PBEsol gives MgMnGe [P4/nmm] a unit-cell volume of 94.59 Å³, a number of formula units Z of 2 and a volume per atom of 15.76 Å³.

PET-OMat-S (machine-learned potential) predicts that InGa5Al2P2As6 [Fmm2] has a unit cell volume of 1514 Å³ and a number of formula units Z of 4.

r²SCAN gives Y2Rh6SiB [Fm-3m] a unit cell volume (Z = 4) of 636.0 Å³ and a volume per atom of 15.90 Å³.

r²SCAN gives monoclinic Au₄Ag₂Li₃ [C2/m, No. 12] a conventional cell volume of 293.1 Å³ and a number of formula units Z of 2.

rVV10 predicts that 2H-TaTe2 [P63/mmc] has a volume of the unit cell (6 atoms) of 171.4 Å³.

MACE-MPA-0 (machine-learned potential) gives CuSnCl3 [Pm] a unit cell volume of 150.2 Å³, a number of atoms in the cell of 5 and a volume per atom of 30.05 Å³.

PBE gives orthorhombic CaYScO₄ [Imma, No. 74] a unit cell volume (Z = 4) of 413.6 Å³.

HSE06 gives monoclinic KBaSrYTi₄O₁₂ [P2/c, No. 13] a cell volume V of 639.2 Å³ and a number of atoms in the cell of 40.

r²SCAN predicts that orthorhombic CsGdZnO₃ [Cmcm, No. 63] has a conventional cell volume of 445.7 Å³ and a number of atoms in the cell of 24.

LDA gives hexagonal Ba₂SrCl₆ [P-62m, No. 189] a unit cell volume (9 atoms) of 231.4 Å³ and a volume per atom of 25.71 Å³.

PBE gives tetragonal Mg₂SO [P4/mmm, No. 123] a volume of the conventional unit cell of 57.60 Å³ and a number of formula units Z of 1.

HISS gives tetragonal PtPdZn [I4mm, No. 107] a cell volume (6 atoms) of 85.95 Å³.